DFT results

crystal, symmetry, functional, optical reflectivity R at 450 nm [%], optical reflectivity R at 550 nm [%], optical reflectivity R at 633 nm [%], optical reflectivity R at 650 nm [%]
orthorhombic ordered BaTe0.5Se1.5, No. 71, r2SCAN+rVV10, 28, 34, 40, 41